First-principles data

- IrPtSb₄ (P2₁/c): r²SCAN unscreened free-carrier plasma energy ħω_p 3.29 eV, smallest principal value of unscreened ħω_p 3.12 eV, lowest plasmon energy 18.37 eV, total solar absorptance of an opaque surface 49 %, fraction of daylight transmitted by a 10-nm-thick film 16 %, spectral width of the indefinite-permittivity range 0.00 eV
- MgAl₂SiP₄ (Pmc2₁): r²SCAN calculated direct gap Eg^dir 2.12 eV
- La₄PtCu₃ (Pmm2): r²SCAN net spin moment μS from a spin-orbit calculation 0.31 μB per formula unit
- Fr₂Na₃Cl₅ (Immm): r2SCAN+rVV10 electron effective mass 0.51 m₀
- LaNi₃Au₂ (P6/mmm): r²SCAN dNN(Ni–Au) 2.59 Å, dNN(La–Au) 3.05 Å
- Tl₃Bi₂TiTe₆ (C2/m): r2SCAN+rVV10 Ti-projected spin moment magnitude from a calculation with spin-orbit coupling 0.92 μ_B, net spin moment μS from a spin-orbit calculation 0.93 μB per formula unit
- Y₂Ag₂Ge₃ (Cmcm): r²SCAN reflectivity (450 nm) 51 %, reflectivity (550 nm) 49 %, reflectivity (633 nm) 52 %, reflectivity (650 nm) 51 %
- MoRh3Zn2 (P4/mmm), (101) surface, 10.9 Å film: HSE calculated energy gap 0.00 eV
- MgAuGa (P-62m), (10-10) surface, ending in Mg over Au: r²SCAN vacuum work function 4.25 eV
- MgPt₇Sn₂P₂ (I4/mmm): r²SCAN Pt 5d PDOS per atom integrated over occupied states 8.9, band center ε_5d − EF of occupied Pt states -3.53 eV, Sn 5s PDOS per atom integrated over occupied states 1.6, band center ε_5s − EF of occupied Sn states -7.08 eV, Sn 5p PDOS per atom integrated over occupied states 2.4, band center ε_5p − EF of occupied Sn states -3.30 eV
- SmCuTeS (Pbca): r2SCAN shifted to the HSE06 gap RI at 589 nm (along a) 3.65, index of refraction for b-polarized light (589 nm) 3.58, refractive index nc at 589 nm 3.74
- CdGa₄Sb₄S (R3m), holes: HSE06 + spin-orbit coupling largest ratio of power factor to scattering time at 300 K 3.0 ×10¹⁰ W/(m K² s), largest ratio of power factor to scattering time at 600 K 8.6 ×10¹⁰ W/(m K² s), largest ratio of power factor to scattering time at 900 K 15 ×10¹⁰ W/(m K² s)